PET-OMat-S (machine-learned potential) predicts that ordered Hg₀.₂₅Cd₀.₇₅O (Pmmm, orthorhombic) (-1.5% [010] uniaxial strain) has an average volume per atom of 14.0 Å^3/atom.

r2SCAN gives BiGd₃O₁₄Ru₄ (R3̄m, rhombohedral) a computed E_g of 0.16 eV.

r2SCAN+U gives Sr2Ti13O22 (C2) a net spin moment of 0.00 μB per atom.

r2SCAN predicts that RhZr₄ (Cc, monoclinic) has a N(E_F) of 0.91 per eV per atom.

r2SCAN+rVV10 predicts that RbKThBr6 (P-31c) has an EFG V_zz (Rb) of 1.63 ×10²¹ V/m², a quadrupole asymmetry parameter for rubidium of 0.00, a magnitude of e²qQ/h at the Rb site of 5.25 MHz, a highest NQR transition frequency for Rb of 2.63 MHz, an EFG V_zz (K) of 0.62 ×10²¹ V/m² and a quadrupole asymmetry parameter for potassium of 0.00.

HSE06 + spin-orbit coupling gives conduction electrons in B₂CdH₈ (P4₂nm, tetragonal) a largest ratio of power factor to scattering time at 300 K of 3.3 ×10¹⁰ W/(m K² s), a largest ratio of power factor to scattering time at 600 K of 11 ×10¹⁰ W/(m K² s) and a largest ratio of power factor to scattering time at 900 K of 22 ×10¹⁰ W/(m K² s).

r2SCAN gives a self-localized electron in BaO₂Se₂SrZn₂ (P3m1, trigonal) (remark: no self-trapped carrier was found) a self-trapping energy E_ST of 0.00 eV.

r2SCAN gives AsO₆Pd₂ (P4₂/mnm, tetragonal) a net spin moment of 0.00 μB per atom.